Calculations on Ge2Hf2PS (space group P4/nmm) with r2SCAN yield a net magnetic moment of 0.00 μB/formula unit.
With r2SCAN, we obtain for F2Li4O (space group R-3m) a net magnetic moment of 0.00 μB/formula unit.
With HSE06, we obtain for BaFe2HfO6 (space group R3) a net magnetic moment of 0.00 μB/formula unit.
With PBEsol, we obtain for As4AuGd2 (space group P-4m2) (remark: another spin order may be lower) a net magnetic moment of 13.74 μB/formula unit.
With r2SCAN, we obtain for barium titanium sulfide (space group Pnma) a net magnetic moment of 0.00 μB/formula unit.
Calculations on Ge4SSe3 (space group Pmn21) with r2SCAN yield a net magnetic moment of 0.00 μB/formula unit.
With r2SCAN, we obtain for nickel ferrite (space group P4122) a net magnetic moment of 2.00 μB/formula unit.
With TASK, we obtain for MnIr (space group Cmmm) (remark: not the ground state) a net magnetic moment of 3.31 μB/formula unit.
With r²SCANh, we obtain for Sr8AuSn7O24 (space group P-1) a net magnetic moment of 0.00 μB/formula unit.
Calculations on Rb7AsS2 (space group Cmcm) with HSE06+D3 yield a net magnetic moment of 0.00 μB/formula unit.
With r2SCAN, we obtain for Rh5Fe (space group P4/mmm) a net magnetic moment of 0.00 μB/formula unit.
With TASK, we obtain for GdSF (space group P4/nmm) (remark: other calculations of this phase find no net moment) a net magnetic moment of 7.00 μB/formula unit.
Calculations on Ge2SeS3 (space group C2) with r2SCAN yield a net magnetic moment of 0.00 μB/formula unit.
With r²SCAN+U, we obtain for FeO5Sr4 (space group P21/m) a net magnetic moment of 0.00 μB/formula unit.
With r²SCAN+rVV10, we obtain for moganite (SiO2) (space group C2/c) a net magnetic moment of 0.00 μB/formula unit.
With optB86b-vdW, we obtain for TeIBr (space group P21/m) a net magnetic moment of 0.00 μB/formula unit.
With PBE, we obtain for BO4RbSi (space group F-43m) a net magnetic moment of 0.00 μB/formula unit.
Calculations on Ta3W (space group Pm-3n) with r2SCAN yield a net magnetic moment of 0.00 μB/formula unit.
With r²SCAN+U, we obtain for CoF6LiY (space group P42nm) a net magnetic moment of 3.00 μB/formula unit.
With r²SCAN+rVV10, we obtain for NdSb3Te6 (space group P21/m) (remark: 4f moments left out) a net magnetic moment of 0.00 μB/formula unit.
Calculations on Ag5CsSe3 (space group P42/mnm) with HSE06 yield a net magnetic moment of 0.00 μB/formula unit.
With PBE0, we obtain for H3KMn (space group Pm-3m) a net magnetic moment of 0.00 μB/formula unit.
Calculations on RuI3 (space group P-31m) with BEEF-vdW (remark: another spin order may be lower) yield a net magnetic moment of 0.99 μB/formula unit.
Calculations on BeO4Y2 (space group Pnma) with r2SCAN yield a net magnetic moment of 0.00 μB/formula unit.